Mg4In5Bi in Pmmm by DFT (r2SCAN) → absorption of a small sphere in water (400 to 700 nm) 5.3 μm²/μm³, absorption of a small sphere in water (700 to 1350 nm) 1.6 μm²/μm³
Ba4CoRe2O12 in R-3m by r2SCAN+U → rms displacement at 298 K (Ba, c) 0.088 Å, rms displacement at 298 K (Ba, perpendicular to c) 0.081 Å, rms displacement at 298 K (Co, c) 0.077 Å, rms displacement at 298 K (Co, perpendicular to c) 0.071 Å, rms displacement at 298 K (Re, c) 0.064 Å, rms displacement at 298 K (Re, perpendicular to c) 0.060 Å
strontium zinc bismuth arsenide (Sr₂ZnBiAs) in P2₁/m by r2SCAN+rVV10 → elastic constant (C11) 50.4 GPa, elastic constant (C12) 19.7 GPa, elastic constant (C13) 20.9 GPa, elastic constant (C22) 91.0 GPa, elastic constant (C23) 21.0 GPa, elastic constant (C33) 53.5 GPa
Sr-In-Sn compound SrIn₆Sn₂ in P3̄m1 by DFT (r2SCAN) → width of hyperbolic range 0.00 eV, mean interband ε2 from 800 to 2500 nm 80
HgCd2Se2S in Cmc21, N on S's site, in the growth that favours it most by r2SCAN+rVV10 with HSE06 band edges → formation energy with Fermi level at valence band top (charge 0) 4.30 eV, formation energy with Fermi level at valence band top (charge -1) 4.37 eV
gadolinium rhodium carbide (GdRh₃C) in Pm3̄m by DFT (r2SCAN) → largest spin moment within a sphere 7.02 μB
barium iridium bromide (Ba₄IrBr₄) in C2/m by r2SCAN+rVV10 → reflectance (450 nm) 25 %, reflectance (550 nm) 21 %, reflectance (633 nm) 18 %, reflectance (650 nm) 17 %
hafnium digermanide (010)/Bi₂GeO₅(100) Schottky contact by r2SCAN+rVV10 with HSE06 band edges (remark: this method failed a lab check: a barrier's change between two metals on one substrate) → hole barrier 2.75 eV
Ti-Rh-Cu-Al compound TiRhCu₂Al₈ in P422 by r2SCAN+D3(BJ)-ATM → energy of formation -0.22 eV/atom
Cl₅K₂P in I4mm by r2SCAN+rVV10 shifted to the HSE06 gap → refractive index at 589 nm (across c) 2.00, refractive index at 589 nm (along c) 1.74
tungsten sulfide (W₄S₉) in R3m by r2SCAN+D4 → energy of formation -0.73 eV/atom
thallium indium tin chloride (Tl₂InSn₂Cl₇) in Imm2 by r2SCAN+rVV10 → field gradient Vzz (Tl) -7.34 ×10²¹ V/m², field gradient's asymmetry (Tl) 0.55, field gradient Vzz (In) -0.90 ×10²¹ V/m², field gradient's asymmetry (In) 0.78, quadrupole coupling size (In) 16.9 MHz, highest NQR line (In) 2.67 MHz
Li2BiSbO4 in P2/m by DFT-PBEsol → energy of formation -1.31 eV/atom
YIrGe in Pnma by DFT (r2SCAN) → energy of formation -1.02 eV/atom
Fe-Pt-Cu compound Fe₂Pt₃Cu₂ in Cmmm by DFT (r2SCAN) → states at the Fermi level per eV per atom of its element (Fe 3d) 0.83, states at the Fermi level per eV per atom of its element (Pt 5d) 0.31, states at the Fermi level per eV per atom of its element (Cu 3d) 0.16
Pt-Cu-Sn compound Pt₄CuSn in C2/m by DFT (r2SCAN) → volume 15.6 Å³/atom
SrGe2P2 in P42mc, Si on P's site by r2SCAN with HSE06 band edges → emission width at 300 K (electron capture at charge 0) 0.27 eV
Ti-Ta-Ni compound TiTaNi in Fmmm by DFT (r2SCAN) → states at the Fermi level per eV per atom of its element (Ti 3d) 1.32, states at the Fermi level per eV per atom of its element (Ta 5d) 0.91, states at the Fermi level per eV per atom of its element (Ni 3d) 0.32
PRhS in P2₁3 by DFT (r2SCAN) → shear modulus 116 GPa, Young's modulus 284 GPa, Poisson ratio 0.23, density 6.07 g/cm³, hydrostatic bulk modulus 173 GPa, universal anisotropy index 0.35; vs measured: PRhS (pyrite type): density 6.14 g/cm³ (298 K, X-ray density)
Mn-Pt-Au-Zn compound MnPtAuZn in I4̄m2 by DFT (r2SCAN) → field gradient Vzz (Mn) 0.21 ×10²¹ V/m², field gradient's asymmetry (Mn) 0.00, quadrupole coupling size (Mn) 1.69 MHz, highest NQR line (Mn) 0.508 MHz, field gradient Vzz (Zn) 0.23 ×10²¹ V/m², field gradient's asymmetry (Zn) 0.00
lithium cadmium tin sulfide (Li₂CdSnS₄) in Pmn2₁, nitrogen at the sulfur position, Wyckoff position 2a (0, 0.68, 0.63) by r2SCAN with HSE06 band edges → emission width at 300 K (electron capture at charge 0) 0.49 eV
SrRh12B6 in R-3m by DFT (r2SCAN) → volume 12.7 Å³/atom
La4AgIn12 in Im-3m by DFT (r2SCAN) → colour CIELAB (L*) 87, colour CIELAB (a*) 0.00, colour CIELAB (b*) 6, colour CIELAB (C*) 6
AgCuGeSe3 in Cc, Cu on Ag's site, in the growth that favours it most by r2SCAN with HSE06 band edges → formation energy with Fermi level at valence band top (charge 0) 0.07 eV
InₓGa₁₋ₓP (x = 0.492) in F4̄3m, chemically disordered alloy by hybrid DFT (HSE06) → theoretical band gap with spin-orbit coupling 1.95 eV, theoretical gap bowing 0.70 eV; vs measured: In0.492Ga0.508P (R3m): band gap 1.81 eV (film, 298 K, direct, spontaneously ordered along [111], PL peak energy, photoluminescence peak)
calcium iron boride (Ca₂Fe₅B₄) in Fmmm by DFT (r2SCAN) → nearest neighbours (Fe–B) 1.98 Å, nearest neighbours (Ca–B) 2.80 Å
yttrium iridium palladium carbide (Y₂IrPdC) in P4/mmm by DFT (r2SCAN) → electrons per atom (filled shells, Y 4d) 1.9, band centre from the Fermi level (filled shells, Y 4d) -2.63 eV, electrons per atom (filled shells, Ir 5d) 7.5, band centre from the Fermi level (filled shells, Ir 5d) -3.26 eV, electrons per atom (filled shells, Pd 4d) 9.4, band centre from the Fermi level (filled shells, Pd 4d) -2.71 eV
lithium lanthanum oxide (LiLaO₂) in P4/nmm by DD-PBE0 → theoretical band gap 3.22 eV
cesium palladium gallium fluoride (CsPdGaF₆) in P312 by DFT (r2SCAN) → mean Bader charge (Cs) 0.96 e, mean Bader charge (Pd) 1.31 e, mean Bader charge (Ga) 2.18 e, mean Bader charge (F) -0.74 e
V-W-Pd compound VWPd₆ in P6̄m2 by DFT (r2SCAN) → permittivity at 633 nm (ε1) 1.5, permittivity at 633 nm (ε2) 33
CuNi₂O₈P₂ in P2₁/c, evaluated at temperature T = 600 K by r2SCAN+U → lattice thermal conductivity within one 100 nm grain (a) 3.5 W/(m K), lattice thermal conductivity within one 100 nm grain (b) 3.3 W/(m K), lattice thermal conductivity within one 100 nm grain (c) 3.4 W/(m K)
Ac2Cu2O5 in C2/m by r2SCAN+U → energy above hull 44 meV/atom, density 7.95 g/cm³, formation energy with spin-orbit coupling -2.393 eV/atom